DFT results

With r²SCAN+rVV10, we obtain for C6H18F4GeP2 in P21/c a density of states effective mass for electrons of 4.4 m_e, an effective DOS Nc (T = 300 K) of 2.3e+20 cm⁻³, a splitting between the lowest and second-lowest conduction bands of 0.00 eV, a valence-band hole effective mass of 5.6 m_e, an effective hole mass for density of states calculations of 5.2 m_e and an effective DOS Nv (T = 300 K) of 2.9e+20 cm⁻³. Calculations on 2H-SnS2 in P-3m1 with PBEsol, with HSE06's band energies yield an n-type weighted mobility μn(md*/m0)^(3/2) of 120 cm2/V·s and a μe ∥ c in a uniaxial crystal of 31 cm2/V·s.